According to HSE06, Cr_Sn in wurtz-kesterite Li2ZnSnSe4 has a transition level ε(0/-) measured from the VBM of 1.35 eV, a transition level ε(0/-) measured down from the CBM of 1.23 eV, a transition level ε(-/2-) measured from the VBM of 2.43 eV and a transition level ε(-/2-) measured down from the CBM of 0.14 eV.
According to r²SCAN with HSE06 band edges, Ga on Ag's site in AgGaSiS4 (I-4) has a transition level ε(2+/+) measured from the VBM of 1.58 eV, a transition level ε(2+/+) measured down from the CBM of 1.97 eV, a transition level ε(+/0) measured from the VBM of 1.78 eV, a transition level ε(+/0) measured down from the CBM of 1.77 eV, a transition level ε(0/2-) measured from the VBM of 3.14 eV and a transition level ε(0/2-) measured down from the CBM of 0.42 eV.
According to HSE06, the (In_Hf + Si_Hf) complex in baddeleyite-type hafnia (remark: the host may rearrange around In_Hf–Si_Hf(+1)) has a transition level ε(+/0) measured from the VBM of 0.43 eV and a transition level ε(+/0) measured down from the CBM of 5.25 eV.
At the r²SCAN+rVV10 with HSE06 band edges level, V_Mg in ordered Mg0.2Cd0.8S (R3m, No. 160) (remark: further charges may be stable) shows a transition level ε(-/2-) measured from the VBM of 1.30 eV and a transition level ε(-/2-) measured down from the CBM of 1.09 eV.
At the HSE06 level, Mg_Cu in CuGa2AsSe2 (I-4m2, No. 119) shows a transition level ε(+/0) measured from the VBM of 0.89 eV and a transition level ε(+/0) measured down from the CBM of 0.00 eV.
According to HSE06, Sc_Mg in parascandolaite (potassium magnesium trifluoride) has a transition level ε(+/0) measured from the VBM of 7.98 eV and a transition level ε(+/0) measured down from the CBM of 1.63 eV.
According to HSE06, S_N in ZnGaON (Pca21, No. 29) has a transition level ε(+/0) measured from the VBM of 2.65 eV and a transition level ε(+/0) measured down from the CBM of 0.03 eV.
According to r²SCAN+rVV10 with HSE06 band edges, N on O's site in Te2O3F2 (P-1) (site 2i at 0.39 0.15 0.07) (remark: further charges may be stable) has a transition level ε(+/0) measured from the VBM of 1.19 eV, a transition level ε(+/0) measured down from the CBM of 3.47 eV, a transition level ε(0/-) measured from the VBM of 1.48 eV and a transition level ε(0/-) measured down from the CBM of 3.18 eV.
According to HSE06, As_i in ordered In0.5Al0.5As (R3m, No. 160) has a transition level ε(+/0) measured from the VBM of 0.56 eV, a transition level ε(+/0) measured down from the CBM of 0.82 eV, a transition level ε(0/-) measured from the VBM of 0.75 eV and a transition level ε(0/-) measured down from the CBM of 0.63 eV.
According to r²SCAN with HSE06 band edges, Sc_i in LiScO2 (lithium scandate) (I41/amd, No. 141) (remark: further charges may be stable) has a transition level ε(3+/2+) measured from the VBM of 4.65 eV, a transition level ε(3+/2+) measured down from the CBM of 1.10 eV, a transition level ε(2+/+) measured from the VBM of 5.04 eV and a transition level ε(2+/+) measured down from the CBM of 0.71 eV.
According to DD-RSH-CAM, Te vacancy in Zn2TeS (Cm) (site 2a at 0.43 0 0.79) (remark: further charges may be stable) has a transition level ε(2+/0) measured from the VBM of 1.19 eV and a transition level ε(2+/0) measured down from the CBM of 1.34 eV.
According to r²SCAN with HSE06 band edges, Ti_Nb in ordered LiTa0.125Nb0.875O3 (R3, No. 146) (9b position, fractional coordinates 0.17, 0.83, 0.11) (remark: further charges may be stable) has a transition level ε(3+/2+) measured from the VBM of 1.05 eV and a transition level ε(3+/2+) measured down from the CBM of 3.99 eV.
According to r²SCAN, the (Si_Hf + V_Hf) complex in zircon-type hafnium orthosilicate (remark: the host may rearrange around Si_Hf–v_Hf(+2); the host may rearrange around Si_Hf–v_Hf(+1)) has a transition level ε(2+/+) measured from the VBM of 0.00 eV.
At the HSE06 level, I_Te in InTe (indium monotelluride) (R-3m, No. 166) (remark: further charges may be stable) shows a transition level ε(+/-) measured from the VBM of 0.92 eV and a transition level ε(+/-) measured down from the CBM of 0.04 eV.
At the r²SCAN with HSE06 band edges level, Cu on Bi's site in BiCuW2O8 (P-1) (remark: further charges may be stable) shows a transition level ε(-/2-) measured from the VBM of 0.91 eV and a transition level ε(-/2-) measured down from the CBM of 1.45 eV.
At the HSE06 level, O vacancy in Ge(SO3)2 (P21/c) (site 4e at 0.28 0.17 0.97) shows a transition level ε(2+/+) measured from the VBM of 1.12 eV, a transition level ε(2+/+) measured down from the CBM of 3.95 eV, a transition level ε(+/0) measured from the VBM of 2.28 eV, a transition level ε(+/0) measured down from the CBM of 2.79 eV, a transition level ε(0/-) measured from the VBM of 4.04 eV and a transition level ε(0/-) measured down from the CBM of 1.03 eV.
According to HSE06, N_S in SrSc2S4 (Pnma, No. 62) (4c position, (x, y, z) = (0.09, 0.25, 0.57)) has a transition level ε(2+/+) measured from the VBM of 0.40 eV, a transition level ε(2+/+) measured down from the CBM of 1.93 eV, a transition level ε(+/-) measured from the VBM of 0.48 eV and a transition level ε(+/-) measured down from the CBM of 1.85 eV.
At the DD-RSH-CAM level, H_i in orthorhombic lanthanum indate (Pnma, No. 62) shows a transition level ε(+/-) measured from the VBM of 4.71 eV and a transition level ε(+/-) measured down from the CBM of 0.57 eV.
At the HSE06 level, Er_Sr in Ra2SrSe3 (P-3m1, No. 164) (remark: 4f levels left out) shows a transition level ε(+/0) measured from the VBM of 2.92 eV and a transition level ε(+/0) measured down from the CBM of 0.04 eV.
At the HSE06 level, Sn on In's site in Sc2In4O9 (P-3c1) (site 4d at 1/3 2/3 0.31) shows a transition level ε(+/0) measured from the VBM of 3.99 eV and a transition level ε(+/0) measured down from the CBM of 0.02 eV.
At the HSE06 level, N_O in CaV2O6 (calcium metavanadate) (C2/m, No. 12) (lattice site 4i, frac. coords [0.25, 0, 0.4]) (remark: further charges may be stable) shows a transition level ε(0/-) measured from the VBM of 2.36 eV and a transition level ε(0/-) measured down from the CBM of 2.14 eV.
At the HSE06 level, S_Zn in 6H-zinc sulphide (2a (0, 0, 0)) shows a transition level ε(-/2-) measured from the VBM of 2.17 eV and a transition level ε(-/2-) measured down from the CBM of 1.23 eV.
According to HSE06, Se_S in InS (indium monosulfide) (Pnnm, No. 58) has a transition level ε(2+/0) measured from the VBM of 0.09 eV and a transition level ε(2+/0) measured down from the CBM of 2.11 eV.
According to HSE06, F on O's site next to a vacancy of Y in cubic Y2O3 (Ia-3) (remark: at or just beyond a band edge in HSE06) has a transition level ε(2-/4-) measured from the VBM of 5.90 eV and a transition level ε(2-/4-) measured down from the CBM of -0.25 eV.
At the HSE06 level, interstitial H next to interstitial H in MgO (Fm-3m) shows a transition level ε(2+/0) measured from the VBM of 3.48 eV, a transition level ε(2+/0) measured down from the CBM of 3.06 eV, a transition level ε(0/2-) measured from the VBM of 6.06 eV and a transition level ε(0/2-) measured down from the CBM of 0.48 eV.
At the DD-RSH-CAM level, H_i in Mg3Se2S (Cc, No. 9) shows a transition level ε(+/-) measured from the VBM of 2.77 eV and a transition level ε(+/-) measured down from the CBM of 2.04 eV.
At the r²SCAN with HSE06 band edges level, interstitial Co in MgCoBO4 (Pnma) shows a transition level ε(0/-) measured from the VBM of 4.17 eV and a transition level ε(0/-) measured down from the CBM of 0.24 eV.
At the r²SCAN with HSE06 band edges level, Y_Al in YAlO3 (yttrium orthoaluminate) (Pnma, No. 62) (remark: further charges may be stable) shows a transition level ε(2-/4-) measured from the VBM of 7.05 eV and a transition level ε(2-/4-) measured down from the CBM of 0.31 eV.
At the r²SCAN with HSE06 band edges level, H_i in Zn2WO4 (C2/c, No. 15) shows a transition level ε(+/-) measured from the VBM of 1.27 eV and a transition level ε(+/-) measured down from the CBM of 0.60 eV.
According to HSE06, the (N_O + V_O) complex in InGaZnO4 (IGZO) (P2/m, No. 10) (chemically ordered alloy) (remark: the host may rearrange around N_O–v_O(+7); N_O–v_O(+7) may not be converged; N_O–v_O(+6) may not be converged) has a transition level ε(7+/6+) measured from the VBM of 0.14 eV and a transition level ε(7+/6+) measured down from the CBM of 2.84 eV.
According to HSE06, the (B_Si + Na_i) complex in α-quartz silicon dioxide has a transition level ε(+/0) measured from the VBM of 1.04 eV and a transition level ε(+/0) measured down from the CBM of 6.75 eV.
At the HSE06 level, N_Se in Tl2GeSe3 (P-1, No. 2) (lattice site 2i, frac. coords [0.22, 0.97, 0.49]) (remark: further charges may be stable) shows a transition level ε(0/-) measured from the VBM of 0.04 eV and a transition level ε(0/-) measured down from the CBM of 1.56 eV.